Formula	Space group	Case	Theory	Remark	Result
MgAl2Cl8 (magnesium aluminum chloride)	C2/c	-	r2SCAN and r2SCAN+rVV10	-	frequency of the highest polar LO mode 577 cm-1
orthorhombic CuTe(001)/t-ZrO2(001) interface	-	-	r2SCAN+rVV10	this method failed a lab check: work of separation	interfacial work of separation 0.29 J m-2
Li8NpO6 (lithium neptunium oxide)	R-3	-	r2SCAN+U	-	valence band edge splitting ΔEv between spin channels 1.84 eV; onset of opposite-spin states above the bottom of the conduction band 0.22 eV
CoSn2O5 (cobalt tin oxide)	Cmcm	calculated at 600 K	r2SCAN+U	-	median free path ℓ of the phonons that carry heat 22 nm; median velocity of the phonons responsible for heat conduction 3.0 km/s; κ-weighted median phonon relaxation time 5.7 ps